Formula; Symmetry; Theory; Result
Hf2BBi; R-3m, No. 166; DFT (r2SCAN); "energy above hull 47 meV/atom; cohesive energy 5.82 eV/atom; states at Fermi level 0.57 per eV per atom; unenhanced Sommerfeld coefficient 5.40 mJ/(mol K²); density 12.34 g/cm³; formation energy with spin-orbit coupling -0.509 eV/atom"
NbMoB2; Amm2, No. 38; DFT (r2SCAN); "energy above hull 0.0 meV/atom; cohesive energy 6.80 eV/atom; states at Fermi level 0.39 per eV per atom; unenhanced Sommerfeld coefficient 3.64 mJ/(mol K²); density 8.07 g/cm³"
LaNiZn2; Cmcm, No. 63; DFT (r2SCAN); "energy above hull 0.0 meV/atom; cohesive energy 3.29 eV/atom; states at Fermi level 0.42 per eV per atom; unenhanced Sommerfeld coefficient 4.00 mJ/(mol K²); density 7.42 g/cm³"
Ni2PaRuO8; Cmmm; r2SCAN+U; "energy above hull 82 meV/atom; states at Fermi level 0.18 per eV per atom; unenhanced Sommerfeld coefficient 5.0 mJ/(mol K²); density 7.02 g/cm³; formation energy with spin-orbit coupling -1.850 eV/atom"